## La2In in Pnma
r²SCAN results
cell volume (12 atoms): 399.1 Å³

## monoclinic lithium iron(III) pyrophosphate in P2<sub>1</sub>
CHGNet 0.3.0 (machine-learned potential) results
volume of the conventional unit cell: 270.5 Å³
number of formula units Z: 2
volume per atom: 12.30 Å³

## K2IF in P4/mmm
GGA-PBEsol results
unit cell volume: 138.2 Å³
number of formula units Z: 1

## orthorhombic In<sub>4</sub>P<sub>2</sub>BiSb in Pmm2
PBEsol+D3(BJ) results
conventional cell volume (Z = 1): 240.0 Å³
volume per atom: 30.01 Å³

## fluorite-type cobalt disilicide
GFN1-xTB (tight binding) results
cell volume (12 atoms): 164.1 Å³

## monoclinic gallium(III) sulfide in Cm
HSE06 results
unit cell volume: 492.7 Å³
number of formula units Z: 4

## Sr4Al5Si6 in Cmc21
r²SCAN results
cell volume (Z = 4): 1384 Å³

## tetragonal WRuNi<sub>2</sub> in P4/mmm
r²SCAN results
unit cell volume: 49.94 Å³
number of formula units Z: 1

## SrPd2Sn2 in C2/m
r²SCAN results
unit cell volume (Z = 2): 239.1 Å³

## monoclinic Bi<sub>3</sub>S<sub>4</sub>Cl in C2/m
r²SCAN results
unit-cell volume (Z = 4): 977.3 Å³

## monoclinic Pt<sub>4</sub>GeSi<sub>3</sub> in Pm
GGA-PBEsol results
unit cell volume: 122.2 Å³
number of formula units Z: 1
volume per atom: 15.27 Å³

## monoclinic BAl<sub>2</sub>As<sub>2</sub>Sb in Pm
GGA-PBEsol results
unit cell volume: 254.5 Å³
number of atoms in the cell: 12
volume per atom: 21.21 Å³

## orthorhombic CaNiIn<sub>4</sub> in Cmcm
GGA-PBEsol results
volume of the unit cell (Z = 4): 524.1 Å³

## cubic HfFeCo<sub>4</sub> in F-43m
r²SCAN results
volume of the conventional unit cell (Z = 4): 301.9 Å³

## triclinic V<sub>2</sub>Se<sub>3</sub>SN<sub>6</sub>Cl<sub>4</sub> in P1
PET-OMat-S+D3(BJ) (machine-learned potential) results
cell volume (Z = 1): 300.4 Å³

## 1T-TiS2 in P-3m1
rev-vdW-DF2 results
unit cell volume (3 atoms): 56.43 Å³

## hexagonal ZrCrN<sub>2</sub> in P-6m2
GGA-PBE results
unit cell volume: 41.07 Å³
number of atoms in the cell: 4
volume per atom: 10.27 Å³

## beta-RuP4 in P-1
optB86b-vdW results
volume of the unit cell (15 atoms): 234.9 Å³

## Mn2FeSn in F-43m
PET-OMat-S (machine-learned potential) results
volume of the unit cell (16 atoms): 216.5 Å³

## tetragonal LiAgAl<sub>2</sub>Se<sub>4</sub> in I-4
GGA-PBEsol results
unit cell volume: 374.9 Å³
number of formula units Z: 2

## ScZrB4 in Immm
r²SCAN results
unit cell volume: 122.0 Å³
number of atoms in the cell: 12

## Fe5Pt4Mn in P4/mmm
HSE06 results
volume of the conventional unit cell: 142.5 Å³
number of formula units Z: 1
volume per atom: 14.25 Å³

## cubic ordered Mg<sub>0.25</sub>Hg<sub>0.75</sub>Te in P-43m
PET-OMAD-S (machine-learned potential) results
unit cell volume (8 atoms): 274.3 Å³

## monoclinic AgZn<sub>4</sub>Ga<sub>5</sub> in C2/m
r²SCAN results
cell volume (Z = 2): 341.0 Å³
volume per atom: 17.05 Å³